DFT results

[r²SCAN] SnPtCa in #62: unit cell volume (Z = 4) = 268.3 Å³
[PET-OMat-S (machine-learned potential)] MgAg2ZrSe4 in I-4: unit cell volume = 448.4 Å³, number of formula units Z = 2, volume per atom = 28.02 Å³
[SevenNet-0 (machine-learned potential)] Ba2TiNbTe6 in P-3m1: unit cell volume = 322.3 Å³, number of formula units Z = 1, volume per atom = 32.23 Å³
[r²SCAN] In2LuLa5 in #139: unit cell volume (Z = 2) = 507.5 Å³
[r²SCAN] Sc2FeCuO5 in #187: unit cell volume (9 atoms) = 107.5 Å³
[MS1] MgGa2TeSe3 in P1: unit cell volume (Z = 1) = 194.8 Å³, volume per atom = 27.83 Å³
[r²SCAN] thallium iridate pyrochlore: unit cell volume (88 atoms) = 1068 Å³, volume per atom = 12.14 Å³
[r2SCAN-L] WLaO4 in #65: unit cell volume = 174.3 Å³, number of formula units Z = 2
[PBE] WMoTi2CN in #44: unit cell volume (Z = 2) = 152.0 Å³
[PBEsol+D3] indium(II) telluride in #225: unit cell volume (Z = 4) = 227.7 Å³
[r²SCAN] Li2ZnGeO4 in Pc: unit cell volume (16 atoms) = 173.3 Å³
[WC] AlKSe2 in #122: unit cell volume = 451.2 Å³, number of atoms in the cell = 16, volume per atom = 28.20 Å³
[r²SCAN] MnFe3Si8 in P4/mmm: unit cell volume (Z = 1) = 148.7 Å³
[PBE] NaLiSeS in P3m1: unit cell volume = 170.8 Å³, number of atoms in the cell = 8, volume per atom = 21.36 Å³
[r2SCAN+rVV10] TlSb2O3I in #146: unit cell volume (hexagonal axes, Z = 3) = 530.5 Å³
[HSEsol] alpha-tricadmium diphosphide in #137: unit cell volume (Z = 8) = 923.2 Å³, volume per atom = 23.08 Å³
[r²SCAN] CsKGeF6 in C2: unit cell volume = 376.6 Å³, number of formula units Z = 2
[rev-vdW-DF2] CdPb2Br6 in #156: unit cell volume (Z = 1) = 296.8 Å³, volume per atom = 32.98 Å³
[r²SCAN] NaAsSe2 in #15: unit cell volume = 411.4 Å³, number of formula units Z = 4
[r²SCAN] GaAl3As2PSb in Pm: unit cell volume = 190.4 Å³, number of formula units Z = 1
[SevenNet-0 (machine-learned potential)] Al3CuPt3 in #160: unit cell volume (hexagonal axes, 21 atoms) = 321.5 Å³
[LAK] IrBa in #166: unit cell volume (hexagonal axes) = 462.2 Å³, number of formula units Z = 6
[PBEsol] lautite (CuAsS) in Pnma: unit cell volume = 227.2 Å³, number of formula units Z = 4
[HSEsol] CuBaLiSiTe4 in #82: unit cell volume (16 atoms) = 477.9 Å³
[r²SCAN] Ga4Ca in #139: unit cell volume = 198.6 Å³, number of atoms in the cell = 10
[vdW-DF-cx] wurtzite beryllium telluride: unit cell volume (4 atoms) = 89.63 Å³
[MACE-MPA-0+D3(BJ) (machine-learned potential)] Rb2O8IBr in #119: unit cell volume = 484.0 Å³, number of formula units Z = 2
[PET-OMat-S (machine-learned potential)] ScTiLa2O6 in #123: unit cell volume = 129.7 Å³, number of atoms in the cell = 10
[PBEsol] Bi2CuLa in #129: unit cell volume = 205.4 Å³, number of atoms in the cell = 8
[r2SCAN+D3(BJ)-ATM] MoKCs2F6 in #225: unit cell volume = 769.9 Å³, number of atoms in the cell = 40, volume per atom = 19.25 Å³
[r2SCANh] FeMgF6 in #2: unit cell volume = 95.28 Å³, number of formula units Z = 1
[PBEsol] GaPu3 in #99: unit cell volume = 77.76 Å³, number of formula units Z = 1, volume per atom = 19.44 Å³